Simulation summary

- Cr₃Mo₄ (I4/mmm), substitutional W on the Cr site (8-fold site), site fraction 1/15: HSE12s density of states within about 0.4 eV of the Fermi energy 0.508 states/eV per atom
- amorphous As31Se69: r2SCAN+rVV10 (remark: a learned potential made the glass; this method failed its lab check; its conductivities tend to be low) harmonic (Allen-Feldman) thermal conductivity at 600 K 0.150 W m⁻¹ K⁻¹
- Ga₄InSb₅ (R3m): PET-MAD-S 1.6+D3(BJ) (machine-learned potential) orientation-averaged phonon thermal conductivity at 300 K 15.77 W m⁻¹ K⁻¹, lattice thermal conductivity perpendicular to the c axis at 300 K 17.72 W m⁻¹ K⁻¹, κ_ph ∥ c at 300 K 11.87 W m⁻¹ K⁻¹, isotopically pure lattice thermal conductivity κ_pure at 300 K, averaged over x, y and z 15.96 W m⁻¹ K⁻¹; vs measured: Ga0.8In0.2Sb (alloy, F-43m): thermal conductivity 0.068 W/(cm K), or 6.8 W/(m K) (polycrystal, 300 K)
- LaMgAg (P-6m2): r2SCAN meta-GGA lanthanum electric field gradient (V_zz) 13.1 ×10²¹ V/m², η_Q(La) 0.00, magnitude of the La quadrupole coupling constant 65.1 MHz, frequency of the uppermost La NQR line 13.9 MHz, magnesium electric field gradient (V_zz) 1.57 ×10²¹ V/m², η_Q(Mg) 0.00
- AlIr₄Sc₂Si₃ (P4̄m2): r2SCAN meta-GGA volume-normalised absorption cross-section of a small spherical particle in water over 400–700 nm 14 μm²/μm³, volume-normalised absorption cross-section of a small spherical particle in water over 700–1350 nm 6.3 μm²/μm³
- RbCu2VS4 (Ama2): vdW-DF-cx heat of formation -0.86 eV per atom
- GaCrO3 (C2/c): r2SCAN+U modulus of rigidity (G) 81 GPa, Young modulus 213 GPa
- Bi2CuIrO6 (P-1): r2SCAN+U magnitude of m_s(Cu) with SOC 0.54 Bohr magnetons, total spin moment M_spin with spin–orbit coupling (SOC) 0.11 μB per formula unit
- Zn₃Ti₂Sc (P4/mmm): r2SCAN meta-GGA unscreened Drude plasma energy 2.69 eV, lowest plasmon energy 14.37 eV, total solar absorptance of an opaque surface 46 %, visible light transmission (VLT) through a 10 nm film 25 %, mean imaginary dielectric constant ε₂ due to interband transitions at wavelengths of 800 to 2500 nm 28
- CaRuRhSi2 (I-4m2): r2SCAN meta-GGA ρ 5.96 g/cm³, decomposition energy (negative if stable) -11 meV/atom, crystal binding energy relative to isolated atoms 5.56 eV per atom, N(E_F) 0.47 per eV per atom
- Sc₂YTe (Cmcm): r2SCAN+rVV10 plasma frequency 2.39 eV, rms band velocity at the Fermi level 2.67 ×10⁵ m/s, electrical resistivity times electron MFP 25.1 ×10⁻¹⁶ Ω m², plasma frequency along the direction where it is lowest 1.41 eV, maximum plasma frequency 3.05 eV, ρ_0λ along the best axis 15.8 ×10⁻¹⁶ Ω m²
- Hg₂Er₃Li (Cmmm), one mercury and one lithium atom with their lattice sites swapped, charge: 0: r2SCAN meta-GGA formation energy of a pair of neighbouring anti-site defects -0.05 eV